Simulation summary

formula, space group, system, functional, remark, result
CsKPdH4, I-4m2, -, PET-MAD-S 1.6 (machine-learned potential), -, lowest optical phonon frequency at Γ (imaginary shown as negative) 22.57 1/cm
orthorhombic Fe6Al3VSi2, Cmmm, "ε_[001] = -0.8%, uniaxial", r2SCAN meta-GGA, -, lowest optical phonon frequency at Γ (imaginary shown as negative) 195.1 1/cm
GaGePb, R-3m, -, r2SCAN meta-GGA, -, lowest optical phonon frequency at Γ (imaginary shown as negative) 28.12 1/cm
Al4In3Ga, P4/mmm, -, DFT (PBEsol), -, lowest optical phonon frequency at Γ (imaginary shown as negative) 31.63 1/cm
triclinic MnAl2S2Se2, P1, -, DFT (PBEsol), -, lowest optical phonon frequency at Γ (imaginary shown as negative) 84.68 1/cm
monoclinic CaMnSe2O8, C2/m, in the unit cell of CaMnS2O8, r2SCAN meta-GGA, -, lowest optical phonon frequency at Γ (imaginary shown as negative) -90.45 1/cm
rhombohedral SrCO3, R3m, "ε_[1-100] = -1%, uniaxial", HSE06 hybrid DFT, -, lowest optical phonon frequency at Γ (imaginary shown as negative) 91.44 1/cm
tetragonal ScTaO4, I-4m2, -, DFT (PBEsol), -, "lowest optical phonon frequency at Γ (imaginary shown as negative) 108.9 1/cm; orientationally averaged electronic relative permittivity ε_r,∞ 4.803; isotropic average of the lattice thermal conductivity tensor at room temperature 12.24 W m⁻¹ K⁻¹; basal-plane (⊥ c) lattice thermal conductivity at room temperature 16.24 W m⁻¹ K⁻¹; isotropic average of the lattice thermal conductivity tensor at room temperature in the absence of isotopic disorder 12.25 W m⁻¹ K⁻¹; long-wavelength index of refraction (isotropic average) 2.192"
monoclinic Cd4Sn2S3Se3, Cm, -, r2SCAN meta-GGA, -, lowest optical phonon frequency at Γ (imaginary shown as negative) 33.67 1/cm
rhombohedral CdHg3ZnS5, R3m, 0.5 GPa, DFT (PBEsol), -, lowest optical phonon frequency at Γ (imaginary shown as negative) 20.00 1/cm
tetragonal LaNaOSe, P4/nmm, -, r2SCAN meta-GGA, -, "lowest optical phonon frequency at Γ (imaginary shown as negative) 54.09 1/cm; orientationally averaged electronic relative permittivity ε_r,∞ 4.870; long-wavelength index of refraction (isotropic average) 2.207; birefringence n_∥ − n_⊥ relative to the optic axis -0.105"
Be3MgTe4, P-43m, -, PET-OMAD-S (machine-learned potential), -, lowest optical phonon frequency at Γ (imaginary shown as negative) 78.26 1/cm
monoclinic Ba2SrCu3O6, C2/m, "(100) plane strained biaxially by +2.4%, remaining dimensions unchanged", r2SCAN meta-GGA, -, lowest optical phonon frequency at Γ (imaginary shown as negative) 101.6 1/cm
orthorhombic YGaAl3N5, Imm2, under biaxial strain of +1.5% in the (100) plane, r2SCAN meta-GGA, -, "lowest optical phonon frequency at Γ (imaginary shown as negative) 85.75 1/cm; orientationally averaged electronic relative permittivity ε_r,∞ 5.208; long-wavelength index of refraction (isotropic average) 2.282"
Ag9Li, P4/mmm, on the lattice of Ag9Cu, r2SCAN meta-GGA, -, lowest optical phonon frequency at Γ (imaginary shown as negative) 31.50 1/cm
chalcopyrite AgInS2, -, "ε_[100] = -1%, uniaxial", HISS, -, lowest optical phonon frequency at Γ (imaginary shown as negative) 41.85 1/cm
tetragonal HfAu2, I4/mmm, -, r2SCAN meta-GGA, -, lowest optical phonon frequency at Γ (imaginary shown as negative) 93.98 1/cm
tetragonal Sr2GaO3H, I4mm, -, r2SCAN meta-GGA, -, "lowest optical phonon frequency at Γ (imaginary shown as negative) 117.1 1/cm; orientationally averaged electronic relative permittivity ε_r,∞ 3.772; long-wavelength index of refraction (isotropic average) 1.942; birefringence n_∥ − n_⊥ relative to the optic axis -0.004"
tetragonal In2Ga2AsSb3, P-4m2, -, rev-vdW-DF2, doubtful: the cell isn't fully relaxed, lowest optical phonon frequency at Γ (imaginary shown as negative) -63.70 1/cm
orthorhombic W3Rh5, Amm2, 1.5 GPa, r2SCAN meta-GGA, -, lowest optical phonon frequency at Γ (imaginary shown as negative) 97.16 1/cm
triclinic LiAgMgSiSe3Te, P1, -, DFT (PBEsol), -, "lowest optical phonon frequency at Γ (imaginary shown as negative) 40.20 1/cm; orientationally averaged electronic relative permittivity ε_r,∞ 6.597; long-wavelength index of refraction (isotropic average) 2.568"
triclinic C28H30O2S2, P-1, 2 GPa, r²SCAN+D3(BJ), -, lowest optical phonon frequency at Γ (imaginary shown as negative) 48.93 1/cm
scheelite-type PbWO4, I41/a, -, DFT (PBEsol), -, lowest optical phonon frequency at Γ (imaginary shown as negative) 52.98 1/cm
monoclinic Ir4Cd4AlB, C2/m, -, PET-OMAD-S (machine-learned potential), -, lowest optical phonon frequency at Γ (imaginary shown as negative) 51.89 1/cm
LuTiSbO6, P312, -, r²SCAN+D3(BJ), -, "lowest optical phonon frequency at Γ (imaginary shown as negative) 103.5 1/cm; orientationally averaged electronic relative permittivity ε_r,∞ 4.423; long-wavelength index of refraction (isotropic average) 2.103; birefringence n_∥ − n_⊥ relative to the optic axis -0.215"
antifluorite Mg2Si, -, 3 GPa, DFT (PBEsol), -, lowest optical phonon frequency at Γ (imaginary shown as negative) 277.9 1/cm
GaSc2In3N6, P3m1, -, PET-OMat-S (machine-learned potential), -, lowest optical phonon frequency at Γ (imaginary shown as negative) 58.44 1/cm
cubic VW, Fd-3m, in the unit cell of TaW, DFT (PBEsol), -, lowest optical phonon frequency at Γ (imaginary shown as negative) 146.5 1/cm
tetragonal CsBiF4, P4/mmm, -, DFT (PBEsol), doubtful: two programs disagree under PBEsol, lowest optical phonon frequency at Γ (imaginary shown as negative) 32.71 1/cm
MgAlIn2, I-4m2, -, r2SCAN meta-GGA, -, lowest optical phonon frequency at Γ (imaginary shown as negative) 83.93 1/cm
HfZrRh2P2, R3m, -, DFT (PBEsol), -, "lowest optical phonon frequency at Γ (imaginary shown as negative) 92.66 1/cm; orientationally averaged electronic relative permittivity ε_r,∞ 15.88; long-wavelength index of refraction (isotropic average) 3.985"
trigonal BeCd2Te3, P3m1, "(0001) plane strained biaxially by +2.4%, remaining dimensions unchanged", DFT (PBEsol), -, lowest optical phonon frequency at Γ (imaginary shown as negative) 21.99 1/cm